DFT results

Crystal; Space group; Method; Result
Y2AlN3; Immm; LDA; unit cell volume (12 atoms) 147.9 Å³
Ge-III; -; GGA-PBE; "unit cell volume 258.6 Å³; number of atoms in the cell 12"
rutile SnO2; -; PW91; "unit cell volume 74.94 Å³; number of formula units Z 2"
monoclinic (C4H14N2)(ClO4)2; #12; r2SCAN+D4; "unit cell volume 552.6 Å³; number of atoms in the cell 60"
KMo3Te3; P63/m; HSE; "unit cell volume 383.5 Å³; number of formula units Z 2"
orthorhombic Ni2Ir3Zn3; #38; r²SCAN; "unit cell volume 210.4 Å³; number of atoms in the cell 16"
rhombohedral In4AlP5; #160; PET-OMat-S (machine-learned potential); "unit cell volume (hexagonal axes) 757.1 Å³; number of atoms in the cell 30"
NaLuTe2; P-3m1; r2SCAN+rVV10; "unit cell volume 120.8 Å³; number of formula units Z 1"
FrCsH2O2; Cm; r2SCAN+D3(BJ)-ATM; unit cell volume (12 atoms) 226.6 Å³
trigonal CsAlAsH; #156; r²SCAN; "unit cell volume 99.15 Å³; number of formula units Z 1; volume per atom 24.79 Å³"
cubic CdRhPdZn; #216; OFR2; "unit cell volume 238.9 Å³; number of atoms in the cell 16"
In3Al2Sb2As3; R3m; r²SCAN; "unit cell volume (hexagonal axes) 863.6 Å³; number of formula units Z 3"
trigonal SnAs4Se7; #164; rev-vdW-DF2; unit cell volume (Z = 1) 283.5 Å³
monoclinic Sc5GaN6; #10; MACE-MPA-0 (machine-learned potential); "unit cell volume 134.6 Å³; number of formula units Z 1; volume per atom 11.22 Å³"
VTaC; P21/m; r²SCAN; "unit cell volume (Z = 2) 74.59 Å³; volume per atom 12.43 Å³"
cubic V6CuPd; #200; SCAN; "unit cell volume 104.9 Å³; number of formula units Z 1"
orthorhombic NaLiAg2Ge2; #44; r²SCAN; "unit cell volume 231.2 Å³; number of formula units Z 2"
orthorhombic In3Ga2P4As; #44; GGA-PBEsol; "unit cell volume 474.1 Å³; number of atoms in the cell 20"
monoclinic Bi4Se5S; #6; vdW-DF-C09; "unit cell volume 284.0 Å³; number of formula units Z 1; volume per atom 28.40 Å³"
trigonal MgAl2SbAsSe4; #156; r2SCAN+rVV10; "unit cell volume 229.7 Å³; number of formula units Z 1; volume per atom 25.52 Å³"
hcp Zn; #194; GGA-PBE; "unit cell volume 28.71 Å³; number of atoms in the cell 2"
monoclinic TlNd3Te2; #12; r²SCAN; "unit cell volume (Z = 4) 782.2 Å³; volume per atom 32.59 Å³"
orthorhombic CsPt3Tl; #59; r²SCAN; unit cell volume (Z = 2) 267.5 Å³
rhombohedral Mg2TiSnO6; #146; MACE-MPA-0 (machine-learned potential); "unit cell volume (hexagonal axes, 30 atoms) 336.4 Å³; volume per atom 11.21 Å³"